Computed values

* Ga3In2P2Sb3 in Imm2: PET-MAD-S 1.6 (machine-learned potential) unit cell volume 545.8 Å³, number of atoms in the cell 20
* PbSiGe2 in I-42d: LAK unit cell volume 438.0 Å³, number of formula units Z 4, volume per atom 27.38 Å³
* 1T-TiSe2: r2SCAN+D3 unit cell volume 65.46 Å³, number of atoms in the cell 3, volume per atom 21.82 Å³
* Al2Ga2InSb5 in Cm: PET-OMat-S (machine-learned potential) unit cell volume 626.3 Å³, number of formula units Z 2, volume per atom 31.32 Å³